GeSe3 [P21/m, no. 11] / optB86b-vdW / volume of the conventional unit cell: 197.0 Å³ / number of atoms in the cell: 8
hexagonal ZnTiO3 / DFT (PBEsol) / unit-cell volume (hexagonal axes, Z = 6): 306.6 Å³ / volume per atom: 10.22 Å³
Si6CSn5 [Cm] / PET-OMat-S (machine-learned potential) / cell volume V: 534.6 Å³ / number of formula units Z: 2
K2CdBr2Cl2 [Ama2, no. 40] / r2SCAN+rVV10 / cell volume V (28 atoms): 887.3 Å³
Zr3CN2 [Immm, no. 71] / DFT (PBEsol) / unit cell volume: 145.5 Å³ / number of atoms in the cell: 12
LaAuInGa2 [Imm2, no. 44] / DFT (PBEsol) / cell volume: 216.0 Å³ / number of formula units Z: 2
InGaAlSb3 [Cm, no. 8] / DFT (PBEsol) / unit-cell volume (12 atoms): 317.7 Å³ / volume per atom: 26.47 Å³
NiAs-type IrSb / r2SCAN meta-GGA / unit cell volume: 78.16 Å³ / number of atoms in the cell: 4 / volume per atom: 19.54 Å³
Pd2AuSn [Fm-3m] / DFT (PBEsol) / volume of the unit cell: 263.5 Å³ / number of formula units Z: 4 / volume per atom: 16.47 Å³
Li2NiPbO4 [P2/m, no. 10] / HSE06 hybrid DFT / unit-cell volume: 82.67 Å³ / number of atoms in the cell: 8
MgSb2F8 [C2/m, no. 12] / vdW-DF2 / cell volume V (22 atoms): 329.0 Å³
Cs2Ge2Si2O9 [P-3] / r2SCAN meta-GGA / volume of the conventional unit cell (Z = 1): 284.4 Å³ / volume per atom: 18.96 Å³
Cs2VAs2 [Ibam, no. 72] / r2SCAN+rVV10 / unit cell volume: 705.0 Å³ / number of formula units Z: 4
Mg3Au [P63/mmc] / r2SCAN meta-GGA / unit cell volume: 160.2 Å³ / number of formula units Z: 2 / volume per atom: 20.02 Å³
zinc-blende ZnSe [F-43m] / DFT (PBE) / volume of the conventional unit cell: 188.7 Å³ / number of atoms in the cell: 8
NaZn5V5O17(SO4) [P1, no. 1] / r2SCANh / unit-cell volume: 420.4 Å³ / number of atoms in the cell: 33
K3SnPo3 [P21/c] / r2SCAN+rVV10 / volume of the unit cell (28 atoms): 1171 Å³ / volume per atom: 41.83 Å³
Ni4Au [C2/m, no. 12] / SevenNet-0 (machine-learned potential) / unit cell volume (10 atoms): 126.2 Å³
LuNi3B2 [P6/mmm] / r2SCAN meta-GGA / volume of the conventional unit cell: 64.26 Å³ / number of formula units Z: 1 / volume per atom: 10.71 Å³
NiAlGe [F-43m, no. 216] / mBEEF / unit cell volume: 172.2 Å³ / number of atoms in the cell: 12
Sc2InN3 [P2/m, no. 10] / r2SCAN meta-GGA / volume of the unit cell (Z = 2): 142.7 Å³
Ni2Sb2Te5 [P-6m2, no. 187] / r2SCAN+rVV10 / volume of the conventional unit cell (Z = 1): 247.7 Å³
Hf2PdAu3 [P4mm] / DFT (PBEsol) / cell volume V: 105.4 Å³ / number of atoms in the cell: 6 / volume per atom: 17.56 Å³
BiSeCl [P21/m] / DFT-LDA / unit-cell volume: 166.6 Å³ / number of atoms in the cell: 6
Be4ZrN4 [C2/c, no. 15] / r2SCAN meta-GGA / volume of the unit cell: 624.2 Å³ / number of atoms in the cell: 72
cubic diamond (C) / r2SCANh / conventional cell volume (8 atoms): 44.80 Å³
PbSb2P2I2 [R3m, no. 160] / DFT (PBE) / volume of the unit cell (hexagonal axes): 614.2 Å³ / number of formula units Z: 3 / volume per atom: 29.25 Å³
MnGa4 [Im-3m, no. 229] / rVV10 / volume of the conventional unit cell: 180.4 Å³ / number of atoms in the cell: 10
YCu2 [Imma, no. 74] / r2SCAN meta-GGA / conventional cell volume: 211.8 Å³ / number of formula units Z: 4 / volume per atom: 17.65 Å³
TiSbTe [P4/nmm] / r2SCAN meta-GGA / volume of the unit cell (Z = 2): 142.3 Å³ / volume per atom: 23.71 Å³
Ba2SiN2Cl2 [C2/m, no. 12] / SevenNet-0 (machine-learned potential) / conventional cell volume: 373.0 Å³ / number of formula units Z: 2
SrAu2Ge2 [I4/mmm, no. 139] / r2SCAN meta-GGA / volume of the unit cell: 221.5 Å³ / number of formula units Z: 2